First-principles data

With r2SCAN+U, we obtain for BaCoNbO5 (space group C2/c) a total spin moment per formula unit of 0.00 μB.

Calculations on Mo2N (space group I41/amd) with rVV10 yield a total spin moment per formula unit of 0.00 μB.

With DFT (r2SCAN), we obtain for KScSe2 (space group R-3m) a total spin moment per formula unit of 0.00 μB.

With DFT (r2SCAN), we obtain for Gd3PdAg2Al3 (space group P-62m, no. 189) a total spin moment per formula unit of 23.52 μB.

With DFT (r2SCAN), we obtain for Na14Mn2O9 (space group P-3, no. 147) a total spin moment per formula unit of 10.0 μB.

Calculations on Ti2Co3Pt3 (space group P63/mmc) with DFT-PBE (remark: another spin order may be lower) yield a total spin moment per formula unit of 3.0 μB.

Calculations on Fe2MnGe (space group P21/m) with DFT (r2SCAN) yield a total spin moment per formula unit of 8.6 μB.

Calculations on TiMnCo2 (space group P4/mmm) with DFT (r2SCAN) (remark: doubtful) yield a total spin moment per formula unit of 4.98 μB.